Computed values

CaMg5Cu2 (Immm), (010) surface, 12.3 Å film by DFT (PBEsol) -> surface energy σ 0.83 J/m2
MgZr$_2$TiC (P4/mmm, tetragonal) by DFT (r2SCAN) -> mean imaginary dielectric constant ε₂ due to interband transitions at wavelengths of 800 to 2500 nm 24
barysilite Pb$_8$MnSi$_6$O$_{21}$ by r²SCAN+U -> one-dimensional r.m.s. amplitude of vibration of lead atoms at 298 K 0.105 Å, one-dimensional r.m.s. amplitude of vibration of manganese atoms at 298 K 0.089 Å, one-dimensional r.m.s. amplitude of vibration of silicon atoms at 298 K 0.082 Å, one-dimensional r.m.s. amplitude of vibration of oxygen atoms at 298 K 0.111 Å
Mg$_2$Co$_5$SnB$_2$ (P4/mbm, tetragonal) by DFT (r2SCAN) -> density of states at the Fermi energy including spin-orbit interaction 0.29 per eV per atom
Ba2SrV2O8 (R-3m) by revPBE0 -> B$_0$ 71 GPa
SrCa$_7$Mn$_7$TiO$_{22}$ (Cm, monoclinic) by r²SCAN+U -> worst-axis ρ$_{0λ}$ 267 ×10⁻¹⁶ Ω m², transport spin polarization 100 %
Be4SiAs2Se3 (I-4m2), temperature: 300, mass of: Be, mass: 28.0 by Boltzmann equation in PET-MAD, on a structure that the potential relaxed and DFT didn't, with Be's mass set to 28 -> wave-like tunneling fraction of κ$_L$ at 300 K from the Boltzmann transport equation with a machine learning potential and one element's atomic mass altered 0.44 %, 4ph share of the total scattering rate of heat-carrying phonons at 300 K (phonon BTE with an ML potential, mass substitution on one element) 6.9 %, mean free path Λ$_{50}$ at which the normalized cumulative κ$_{lat}$ reaches 0.5 (BTE with an ML potential, one element's mass modified, T = 300 K) 155.8 nm, a-axis lattice thermal conductivity at 300 K (BTE, machine-learned potential, atomic mass of one element modified) 54.11 W/mK, MLIP-based phonon thermal conductivity in the b direction at 300 K from Boltzmann transport theory with one element's mass artificially altered 54.11 W/mK, phonon thermal conductivity in the c direction at 300 K from the Boltzmann transport equation using a machine-learned interatomic potential, with one element's mass altered 33.55 W/mK
SiTe (Cmc2$_1$, orthorhombic) by r²SCAN and r²SCAN+rVV10 (remark: signs depend on the cell's orientation) -> linear electrooptic coefficient r33 (electronic only) 18.0 pm/V, linear electrooptic coefficient r23 (electronic only) 4.65 pm/V, linear electrooptic coefficient r42 (electronic only) 3.75 pm/V, linear electrooptic coefficient r51 (electronic only) 1.53 pm/V, linear electrooptic coefficient r13 (electronic only) 1.42 pm/V
Cu/Mo by DFT (r2SCAN) -> interfacial energy γ 1.02 J/m2, work of separation W$_{sep}$ 3.59 J/m2
LTO La$_2$CuO$_4$ by PBEsol+U -> frequency of the strongest IR mode 214 1/cm, intensity of the strongest infrared line 1918 km/mol, total infrared absorption intensity 5922 km/mol, largest ω$_{LO}$ among the polar modes 690 1/cm
Ti$_5$B$_6$ (Cmmm, orthorhombic) by DFT (r2SCAN) -> theoretical bandgap 0.00 eV
TaPtCuZn (F$\bar{4}$3m, cubic) by DFT (r2SCAN) -> mean atoms-in-molecules (AIM) basin volume for Ta 13.4 Å³, mean atoms-in-molecules (AIM) basin volume for Pt 20.8 Å³, mean atoms-in-molecules (AIM) basin volume for Cu 12.7 Å³, mean atoms-in-molecules (AIM) basin volume for Zn 11.7 Å³
Y$_2$Fe$_3$Co (R$\bar{3}$m, rhombohedral) by DFT (r2SCAN) -> mean atoms-in-molecules (AIM) basin volume for Y 15.1 Å³, mean atoms-in-molecules (AIM) basin volume for Fe 16.9 Å³, mean atoms-in-molecules (AIM) basin volume for Co 17.7 Å³
BaAu$_2$Bi$_4$ (P4$_2$/mnm, tetragonal) by r²SCAN+rVV10 -> EFG V$_{zz}$ (Ba) -1.76 ×10²¹ V/m², magnitude of C$_Q$(Ba) 10.0 MHz, highest ν$_{NQR}$(Ba) 5.08 MHz, EFG V$_{zz}$ (Bi) -33.9 ×10²¹ V/m², η$_Q$(Bi) 0.40
NiRuPt$_2$ (Pmmm, orthorhombic) by DFT (r2SCAN) -> N_3d(E$_F$) of Ni in states/(eV·Ni atom) 1.33, N_4d(E$_F$) of Ru in states/(eV·Ru atom) 1.37, N_5d(E$_F$) of Pt in states/(eV·Pt atom) 0.73
Pm$\bar{3}$m ScF$_3$(110) on top of Fm$\bar{3}$m CdO(100) by r²SCAN+rVV10 with HSE06 band edges -> band offset VBM(ScF$_3$) − VBM(CdO) -2.87 eV, band offset CBM(ScF$_3$) − CBM(CdO) 5.05 eV
Sr$_2$Pt$_2$Ge (C2/c, monoclinic) by DFT (r2SCAN) -> density of states at the Fermi energy including spin-orbit interaction 0.43 per eV per atom
Fe4Rh (I4/m) by DFT (r2SCAN) -> width of the hyperbolic region 0.00 eV, mean imaginary dielectric constant ε₂ due to interband transitions at wavelengths of 800 to 2500 nm 33
H4 K1 Pt2 Rb3 (P-4m2, tetragonal), uniaxial strain ∥ [100]: -2.4%, transverse dimensions constant by HLE17 -> theoretical min. direct gap 2.958 eV
Bi3CuS5 (C2/m) by r²SCAN + spin-orbit coupling (remark: The undoped crystal's own electrons and holes change the coefficient by 10 μV/K or more up to 10¹⁹ per cm³ at 300 K, up to 10²⁰ at 600 K and up to 10²⁰ at 900 K, and the second set's often at heavier doping and lower temperature too. Those values, of which some even have their sign reversed, hang on the gap, and on giving electrons and holes the same relaxation time. r2SCAN usually makes a gap too narrow. HSE06 gives these bands a gap of 0.38 eV) -> intrinsic electrical conductivity in the most conductive direction divided by the relaxation time at 300 K 0.66 ×10¹⁸ per Ω m s, intrinsic electrical conductivity in the most conductive direction divided by the relaxation time at 600 K 4.2 ×10¹⁸ per Ω m s, intrinsic electrical conductivity in the most conductive direction divided by the relaxation time at 900 K 9.1 ×10¹⁸ per Ω m s, undoped conductivity-to-relaxation-time ratio in the second most conductive principal direction at 300 K 0.33 ×10¹⁸ per Ω m s, undoped conductivity-to-relaxation-time ratio in the second most conductive principal direction at 600 K 2.1 ×10¹⁸ per Ω m s, undoped conductivity-to-relaxation-time ratio in the second most conductive principal direction at 900 K 4.9 ×10¹⁸ per Ω m s
LuBi$_3$O$_6$ (R$\bar{3}$, rhombohedral), free holes by r²SCAN + spin-orbit coupling -> maximum PF/τ at 300 K 13 ×10¹⁰ W/(m K² s), maximum PF/τ at 600 K 15 ×10¹⁰ W/(m K² s), maximum PF/τ at 900 K 16 ×10¹⁰ W/(m K² s)
LiPrSn (P63mc) by DFT (r2SCAN) -> phonon contribution to the Helmholtz free energy (T = 50 K) 31 meV per atom, phonon contribution to the Helmholtz free energy (T = 100 K) 25 meV per atom, phonon contribution to the Helmholtz free energy (T = 200 K) 3 meV per atom, phonon contribution to the Helmholtz free energy (T = 298 K) -30 meV per atom, phonon contribution to the Helmholtz free energy (T = 600 K) -174 meV per atom, phonon contribution to the Helmholtz free energy (T = 1000 K) -424 meV per atom
VMnAlB2 (Amm2) by DFT (r2SCAN) -> formation enthalpy -0.53 eV atom⁻¹
MgAg$_3$Ga$_3$ (R$\bar{3}$, rhombohedral) by DFT (r2SCAN) -> ε$_2$^inter(3 eV) 12, ε$_2$^inter(5 eV) 3.7